tetragonal MnSe4Zn3(1 0 2) slab (space group #121), terminated by MnSe4Zn3 over MnSe4Zn3; r²SCAN; moment within spheres of topmost atoms (Mn): 4.29 μB